r2SCAN gives rhombohedral magnesium gallium oxide (Mg₆Ga₂O₉) (space group R3̄m) a unit cell volume (hexagonal axes) of 516.1 Å³ and a number of formula units Z of 3. r2SCAN+U gives triclinic manganese iron titanium oxide (Mn₂FeTiO₆) (space group P1) a unit cell volume (Z = 1) of 105.6 Å³. HSEsol predicts that tetragonal potassium magnesium arsenide (K₂MgAs₂) (space group P4̄2₁m) has a unit cell volume of 270.7 Å³ and a number of atoms in the cell of 10. r2SCAN gives monoclinic La₃Bi₆SbAs₂ (space group C2/m) a unit cell volume of 701.1 Å³, a number of atoms in the cell of 24 and a volume per atom of 29.21 Å³. PBEsol predicts that monoclinic BaSrTiSeS₃ (space group P2₁) (remark: doubtful: two programs disagree under PBEsol) has a unit cell volume (Z = 2) of 374.6 Å³. r2SCAN predicts that rhombohedral intermetallic RbNi₃Pt₂Al₄ (space group R3̄m) has a unit cell volume (hexagonal axes, Z = 3) of 513.0 Å³. r2SCAN+rVV10 gives titanite (CaTiSiO₅) (space group C2/c) a unit cell volume (32 atoms) of 364.5 Å³ and a volume per atom of 11.39 Å³. MACE-MPA-0 (machine-learned potential) predicts that orthorhombic intermetallic IrCo₂Al (space group Immm) has a unit cell volume (8 atoms) of 99.94 Å³ and a volume per atom of 12.49 Å³. optB86b-vdW predicts that tetragonal titanium rhodium bismuth arsenide (Ti₂Rh₂BiAs) (space group P4̄m2) has a unit cell volume of 110.9 Å³, a number of atoms in the cell of 6 and a volume per atom of 18.49 Å³. r2SCAN+rVV10 gives orthorhombic intermetallic Ca₂CdBi₂ (space group Cmc2₁) a unit cell volume of 614.6 Å³ and a number of atoms in the cell of 20. rev-vdW-DF2 predicts that monoclinic CaBiS₂Br (space group C2/m) has a unit cell volume of 540.3 Å³, a number of formula units Z of 4 and a volume per atom of 27.01 Å³. r2SCAN+rVV10 predicts that monoclinic rubidium bismuth neptunium selenide (Rb₃BiNp₂Se₆) (space group C2/m) has a unit cell volume of 767.5 Å³, a number of atoms in the cell of 24 and a volume per atom of 31.98 Å³. PBE predicts that rhombohedral TiSiC₂ (space group R3m) has a unit cell volume (hexagonal axes) of 142.1 Å³ and a number of formula units Z of 3. MACE-MPA-0 (machine-learned potential) predicts that ZrV3O8 (space group Cm) has a unit cell volume of 311.0 Å³, a number of atoms in the cell of 24 and a volume per atom of 12.96 Å³. r2SCAN+U gives rhombohedral lithium chromium molybdenum oxide (Li₂CrMoO₄) (space group R3̄m) a unit cell volume (hexagonal axes) of 226.1 Å³, a number of formula units Z of 3 and a volume per atom of 9.420 Å³. HSE06 gives tetragonal intermetallic Zr₂Cd (space group I4/mmm) a unit cell volume of 135.0 Å³ and a number of formula units Z of 2. PET-OMat-S (machine-learned potential) gives rhombohedral intermetallic W₂Mo₃ (space group R3̄m) a unit cell volume (hexagonal axes) of 239.1 Å³, a number of formula units Z of 3 and a volume per atom of 15.94 Å³. TM gives trigonal intermetallic TiMo₅ (space group P3̄m1) a unit cell volume (6 atoms) of 93.23 Å³ and a volume per atom of 15.54 Å³. r2SCAN+rVV10 gives tetragonal potassium manganese oxide (KMnO₂) (space group I4̄2d) a unit cell volume (16 atoms) of 227.2 Å³ and a volume per atom of 14.20 Å³. LDA gives tetragonal thallium gallium antimonide (TlGa₂Sb₃) (space group I4̄m2) a unit cell volume of 363.7 Å³, a number of formula units Z of 2 and a volume per atom of 30.30 Å³. PET-OMAD-S (machine-learned potential) gives tetragonal Si₃C₂Ge (space group I4̄m2) a unit cell volume of 158.3 Å³ and a number of formula units Z of 2. PET-MAD-S 1.6 (machine-learned potential) gives tetragonal intermetallic AuCu₃ (space group I4/mmm) a unit cell volume (Z = 2) of 105.1 Å³. r2SCAN+rVV10 gives IrGeAs (space group P21/c) a unit cell volume (12 atoms) of 202.7 Å³. r2SCAN gives trigonal intermetallic Ru₂Co₅Ni₃ (space group P3m1) a unit cell volume (Z = 1) of 114.6 Å³ and a volume per atom of 11.46 Å³.